{"formula": "monoclinic Ga₂Te₅", "sg": "#12", "xc": "r²SCAN+rVV10 and r²SCAN", "main Raman peak position [cm-1]": 137, "percentage contribution of the strongest mode to the total integrated Raman intensity": 36, "differential Raman cross section per unit volume of the strongest line [×10⁻⁹ per cm per sr]": 29000, "Raman scattering efficiency integrated over the whole spectrum [×10⁻⁹ per cm per sr]": 80000, "average electronic permittivity εel": 12.25}
{"formula": "KTlCl4", "sg": "I41/a", "xc": "r²SCAN+rVV10", "distance between the nearest thallium and chlorine atoms [Å]": 2.46, "distance between the nearest potassium and chlorine atoms [Å]": 3.14}
{"formula": "orthorhombic ordered Sr₀.₅Ca₁.₅Ge", "sg": "#26", "case": "lithium dopant on a calcium site, site 2b at 0.5 0.18 0.67, in the growth that favours it most", "xc": "r²SCAN with HSE06 band edges", "formation energy E_f of the defect with charge 0 for a Fermi level at the top of the valence band [eV]": 0.58, "formation energy E_f of the defect with charge -1 for a Fermi level at the top of the valence band [eV]": 0.59}
{"formula": "tetragonal IrO₆Y₂", "sg": "#136", "xc": "DFT-r2SCAN", "distance between the nearest iridium and oxygen atoms [Å]": 1.93, "distance between the nearest yttrium and oxygen atoms [Å]": 2.22}
{"formula": "tetragonal AuNbNiTi", "sg": "#99", "xc": "DFT-r2SCAN", "L*": 81, "CIELAB red-green coordinate a*": 1, "CIE b*": 0.00, "C*": 1}
{"formula": "rhombohedral Cu₂GaOsSc₄", "sg": "#166", "xc": "DFT-r2SCAN", "copper electric field gradient (Vzz) [×10²¹ V/m²]": -0.87, "electric field gradient asymmetry η at the copper nucleus": 0.00, "magnitude of the Cu quadrupole coupling constant [MHz]": 4.61, "max. NQR freq. (Cu) [MHz]": 2.30, "gallium electric field gradient (Vzz) [×10²¹ V/m²]": -1.19, "electric field gradient asymmetry η at the gallium nucleus": 0.00}
{"formula": "1T-S₂Ti", "xc": "r²SCAN+rVV10 shifted to the HSE06 gap", "n(0)": 3.74, "optical dielectric constant": 14.0, "refractive index at a wavelength of 589 nm": 4.40, "static electronic birefringence": 0.906, "optical anisotropy Δn (589 nm)": 1.138, "absorption threshold for vertical transitions at α = 1 μm⁻¹ [eV]": 1.16, "observed": "refractive index = 3.79 (at 589 nm, only one index listed), electronic permittivity = 13.7 (in the basal plane, infrared reflectivity)"}
{"formula": "monoclinic S₅Sn₂Tl₂", "sg": "#15", "xc": "r²SCAN and r²SCAN+rVV10", "maximum polar-mode LO frequency ωLO [cm-1]": 350}
{"formula": "orthorhombic AgAuF₄", "sg": "#47", "case": "1 + 1 superlattice", "xc": "HSE06+D3(BJ)", "average DOS within approximately ±0.4 eV of the Fermi level [states/eV per atom]": 0.191}
{"formula": "Ti3Si5Ge", "sg": "C2", "xc": "r²SCAN+SOC", "formation energy from the elements [eV per atom]": -0.5}
{"formula": "monoclinic Co₇Fe₂Pt₃", "sg": "#8", "case": "-3% biaxial strain in the (001) plane, other dimensions held", "xc": "DFT-PBEsol", "⟨dNN⟩ [Å]": 2.390, "minimum first-shell distance around Co [Å]": 2.332, "longest Co bond length in the first coordination shell [Å]": 2.669}
{"formula": "orthorhombic Ca₂Cu₄LaSi₄", "sg": "#71", "xc": "DFT-r2SCAN", "modulus of rigidity [GPa]": 46.5, "elastic modulus (E) [GPa]": 119, "negative ratio of transverse to axial strain": 0.28, "mass density [g/cm³]": 4.76, "bulk modulus [GPa]": 87.4, "universal anisotropy": 0.13}
{"formula": "triclinic B₂O₅Pb₂", "sg": "#1", "case": "n-type carriers", "xc": "r²SCAN with spin–orbit coupling", "thermopower S with 1e+18 carriers/cm³ at 600 K [μV K⁻¹]": -639, "thermopower S with 1e+19 carriers/cm³ at 600 K [μV K⁻¹]": -441, "thermopower S with 1e+20 carriers/cm³ at 600 K [μV K⁻¹]": -248, "thermopower S with 1e+21 carriers/cm³ at 600 K [μV K⁻¹]": -80}
{"formula": "orthorhombic HfMoN₂", "sg": "#62", "xc": "DFT-r2SCAN", "phonon mean free path at 50% cumulative lattice thermal conductivity at 300 K (BTE, r2SCAN) [nm]": 45.8, "four-phonon (4ph) share of scattering among the phonons responsible for heat transport at 300 K from the Peierls–Boltzmann equation in r2SCAN [%]": 2.7, "r2SCAN gain in phonon thermal conductivity at 300 K with all elements monoisotopic [%]": 6.3}
{"formula": "orthorhombic AlF₃", "sg": "#63", "case": "(0 1 0) slab, terminated by half a layer of Al over F", "xc": "DFT-r2SCAN", "specific surface energy [J/m²]": 0.8}
{"formula": "rhombohedral GaHf₂O", "sg": "#160", "xc": "MACE-MPA-0 (machine-learned potential)", "remark": "doubtful: it relaxed to a cell whose proportions differ from the given one's by over 8%", "G_VRH [GPa]": 51.80, "Young's modulus (Voigt–Reuss–Hill average) [GPa]": 137.9, "c11 [GPa]": 177.6, "c12 [GPa]": 101.4, "c13 [GPa]": 116.5, "c33 [GPa]": 209.1}
{"formula": "Mg3(OH)2F4", "sg": "Pnnm", "xc": "r²SCAN shifted to the HSE06 gap", "n(0)": 1.44, "optical dielectric constant": 2.07, "refractive index at a wavelength of 589 nm": 1.44, "static electronic birefringence": 0.013, "optical anisotropy Δn (589 nm)": 0.012, "Abbe number Vd": 100}
{"formula": "monoclinic As₄Hf₂Ni₂Pd₂Ti", "sg": "#6", "xc": "DFT-r2SCAN", "ρλ along the worst axis [×10⁻¹⁶ Ω m²]": 327}
{"formula": "tetragonal RhTi₄Zn", "sg": "#123", "case": "1 + 1 superlattice", "xc": "DFT-r2SCAN", "atomic volume [Å^3/atom]": 16}
{"formula": "tetragonal AlNi₉Sn₂", "sg": "#123", "xc": "DFT-r2SCAN", "total DOS at the Fermi energy calculated with SOC [per eV per atom]": 0.49}
{"formula": "orthorhombic As₄BIn₃", "sg": "#25", "xc": "DFT-r2SCAN", "mass density [g/cm³]": 5.613, "⟨dNN⟩ [Å]": 2.372, "a [Å]": 4.049, "unit-cell edge length b [Å]": 8.183, "lattice parameter c [Å]": 5.847, "avg. NN distance at the B site (4 neighbors) [Å]": 2.205}
{"formula": "triclinic C₁₁H₉F₂N₅OS", "sg": "#2", "xc": "r²SCAN+rVV10", "magnitude of the S quadrupole coupling constant [MHz]": 33.9, "max. NQR freq. (S) [MHz]": 18.5}
{"formula": "orthorhombic Cu₂MnTe₃", "sg": "#44", "xc": "DFT-r2SCAN", "difference in reflectivity between polarization directions at a wavelength of 633 nm [points]": 3, "average interband ε2 from 800 to 2500 nm": 7.8, "mean absorption cross section per unit volume of a small sphere in water at wavelengths from 700 to 1350 nm [μm² per μm³]": 25.3, "mean absorption cross section per unit volume of a small sphere in water at wavelengths from 400 to 700 nm [μm² per μm³]": 16.9}
{"formula": "rhombohedral Cs₂CuKRb₂Sb₂", "sg": "#166", "xc": "r²SCAN+rVV10", "density-of-states mass of conduction electrons [m_e]": 0.24, "effective DOS Nc (T = 300 K) [per cm³]": 2.9e+18, "energy distance from the lowest conduction band to the next [eV]": 0.61, "effective mass (holes) [m_e]": 3.5, "DOS effective mass m*_DOS (holes) [m_e]": 8.0, "NV (300 K) [per cm³]": 5.6e+20}
{"formula": "hexagonal Co₂Pd", "sg": "#189", "case": "(101̄0) slab, 3.9 Å film", "xc": "DFT-r2SCAN", "average DOS within approximately ±0.2 eV of the Fermi level [states/eV per atom]": 0.738, "spin polarization around the Fermi energy [%]": -56.05, "largest atomic spin magnetic moment [μB]": 2.234}
{"formula": "hexagonal SeSr", "sg": "#194", "xc": "DFT-r2SCAN", "lowest zone-center optical phonon frequency (negative if imaginary) [cm-1]": 79.36, "average lattice thermal conductivity at 300 K [W/(m·K)]": 6.694, "lattice thermal conductivity perpendicular to the c axis at 300 K [W/(m·K)]": 6.862, "lattice thermal conductivity in the c direction at 300 K [W/(m·K)]": 6.360, "orientation-averaged phonon thermal conductivity at 300 K for isotopically pure material [W/(m·K)]": 6.967}
{"formula": "tetragonal Co₂Hf₂Sn", "sg": "#127", "xc": "DFT-r2SCAN", "total magnetic moment per atom [μ_B/atom]": 0.0}
{"formula": "tetragonal CO₂", "sg": "#136", "case": "at 0.5 GPa", "xc": "DFT (LDA)", "remark": "doubtful", "reciprocal of the direction-averaged inverse hole effective mass [m_e]": 2.646}
{"formula": "hexagonal NbSn₆V₆", "sg": "#191", "xc": "DFT-r2SCAN", "plasma energy [eV]": 2.30, "vF,rms [×10⁵ m/s]": 2.99, "ρλ [×10⁻¹⁶ Ω m²]": 29.9, "plasma frequency along the direction where it is lowest [eV]": 2.27, "largest intraband plasma frequency [eV]": 2.35, "figure of merit ρλ along the optimal transport axis [×10⁻¹⁶ Ω m²]": 29.1}
{"formula": "distorted perovskite CaHfS₃", "case": "neutral calcium vacancy, Ca-rich", "xc": "DFT-r2SCAN", "formation energy of the unrelaxed defect [eV]": 7.76, "Δμ_tot [μB]": 0.0}
{"formula": "tetragonal Ir₂MgZr₂", "sg": "#127", "xc": "DFT-r2SCAN", "ħω_p (intraband, unscreened) [eV]": 4.13, "lowest bare plasma energy over all polarisations [eV]": 3.59, "lowest-energy plasmon [eV]": 13.93, "total solar absorptance of an opaque surface [%]": 45, "light transmittance τv of a 10 nm layer [%]": 26, "hyperbolic bandwidth [eV]": 0.00}
{"formula": "orthorhombic Cl₂PS₄Tl₅", "sg": "#38", "xc": "r²SCAN+rVV10", "density-of-states mass of conduction electrons [m_e]": 0.45, "effective DOS Nc (T = 300 K) [per cm³]": 7.6e+18, "energy distance from the lowest conduction band to the next [eV]": 0.83, "effective mass (holes) [m_e]": 0.74, "DOS effective mass m*_DOS (holes) [m_e]": 0.80, "NV (300 K) [per cm³]": 1.8e+19}